Computed values

We ran HSE on orthorhombic antiperovskite Ba3GeO and found that its unit cell volume (Z = 4) is 621.0 Å³. When Ba2BN2H [R-3m] is calculated with DFT-LDA, the unit cell volume (hexagonal axes) is 375.1 Å³, the number of formula units Z is 3 and the volume per atom is 20.84 Å³. We ran r2SCAN+rVV10 on Tl2Ac2SnTe5 [Cm] and found that its unit cell volume is 759.4 Å³ and its number of formula units Z is 2. We ran r²SCAN on GaTaO2 [P-6m2] and found that its unit cell volume is 49.04 Å³, its number of atoms in the cell is 4 and its volume per atom is 12.26 Å³. When barium hafnium sulfide (BaHfS3) [Cmcm] is calculated with r²SCAN, the unit cell volume is 528.5 Å³ and the number of formula units Z is 4. When MgMn5Se6 [P-62m] is calculated with GGA-PBEsol, the unit cell volume (12 atoms) is 275.8 Å³ and the volume per atom is 22.98 Å³. When La3Ru2Ge3 [C2/m] is calculated with PET-OMat-S (machine-learned potential), the unit cell volume (16 atoms) is 379.4 Å³. We ran r²SCAN on Ta5AlSi2 [I4/mcm] and found that its unit cell volume is 518.4 Å³ and its number of atoms in the cell is 32.